Computed values

We ran r²SCAN on C3Hf2Ti2 in #12 and found that its net moment is 0.00 μB/formula unit.

When As4NbTi4VZr2 in #38 is calculated with HSEsol (remark: another spin order may be lower), the net moment is 1.42 μB/formula unit.

We ran r²SCAN on Bi7CuV8O32 in P1 (remark: the magnetic order is undecided) and found that its net moment is 2.00 μB/formula unit.

We ran r²SCAN on Fe4O12STe in #65 (remark: another spin order may be lower) and found that its net moment is 13.82 μB/formula unit.

When Al5Ga2Mg2Sc in #65 is calculated with r²SCAN, the net moment is 0.00 μB/formula unit.

When CoS2 in Pa-3 is calculated with revPBE+D3, the net moment is 0.97 μB/formula unit.

When Br8Cs3K3Mn in #166 is calculated with r²SCAN+U+rVV10, the net moment is 5.00 μB/formula unit.

When MgZn3 in #194 is calculated with r²SCAN, the net moment is 0.00 μB/formula unit.

When C3Hf5TaV in #156 is calculated with r²SCAN+rVV10 (remark: another spin order may be lower), the net moment is 1.84 μB/formula unit.

We ran r²SCAN on Ba2Ga2SiZn in #187 and found that its net moment is 0.13 μB/formula unit.

We ran PBEsol on GeNV3 in #63 and found that its net moment is 0.00 μB/formula unit.

We ran HSE06 on Heusler AlMnNi2 and found that its net moment is 5.93 μB/formula unit.